First-principles data

tetragonal B₂BaIrRh (space group I-4m2, tetragonal)
functional: DFT-PBEsol
unit cell volume: 171.2 Å³
number of formula units Z: 2

orthorhombic KO₁₀V₄ (space group Cmcm, orthorhombic)
functional: rev-vdW-DF2
unit cell volume (60 atoms): 796.2 Å³
volume per atom: 13.27 Å³

trigonal SSeSn₂Te₂ (space group P3m1, trigonal)
functional: r2SCAN+rVV10
cell volume V: 169.2 Å³
number of formula units Z: 1

trigonal ordered TiS₀.₅Se₁.₅ (space group P-3m1, trigonal)
functional: rVV10
volume of the unit cell (12 atoms): 260.9 Å³